- Cu4PAs (P4mm, #99): MACE-MPA-0 (machine-learned potential) conventional cell volume 82.97 Å³, number of formula units Z 1, volume per atom 13.83 Å³
- Hg2Mg2Zn2SSe5 (Cm, #8): PET-OMAD-S (machine-learned potential) volume of the unit cell (Z = 2) 601.4 Å³
- CsCl-type nickel monoaluminide: r²SCAN unit cell volume 23.43 Å³, number of formula units Z 1
- HfSi3C4 (P-4m2, #115): GGA-PBEsol volume of the conventional unit cell 92.83 Å³, number of atoms in the cell 8
- SbSBr (antimony sulfobromide) (Pnma, #62): r2SCAN0 cell volume 337.2 Å³, number of atoms in the cell 12, volume per atom 28.10 Å³
- cubic perovskite bismuth ferrite: MACE-MPA-0 (machine-learned potential) cell volume (Z = 1) 61.34 Å³
- AsP (P3m1, #156): rVV10 unit cell volume 47.11 Å³, number of formula units Z 1, volume per atom 23.56 Å³
- Ta2CSi (R-3m, #166): LAK cell volume (hexagonal axes) 171.1 Å³, number of atoms in the cell 12
- Ra4Ba2Au3As3 (I4/mmm, #139): r2SCAN+rVV10 volume of the unit cell 783.1 Å³, number of atoms in the cell 24
- TiRh (Cmmm, #65): SOGGA cell volume V (8 atoms) 114.5 Å³
- Hg2SSe (Pmn21): MACE-MPA-0 (machine-learned potential) conventional cell volume 232.3 Å³, number of formula units Z 2
- Cs2AgInCl6 double perovskite (Fm-3m): LDA unit cell volume 1059 Å³, number of formula units Z 4
- Al7PAs5Sb (R3m, #160): PET-OMAD-S (machine-learned potential) unit cell volume (hexagonal axes, Z = 3) 979.4 Å³
- SrVCoP2 (I-4m2, #119): GGA-PBEsol volume of the unit cell 170.1 Å³, number of formula units Z 2
- MgPbC4N4S4 (I-4): r²SCAN conventional cell volume (Z = 2) 567.8 Å³
- rock-salt GeSe (Fm-3m): r²SCAN unit-cell volume (8 atoms) 176.3 Å³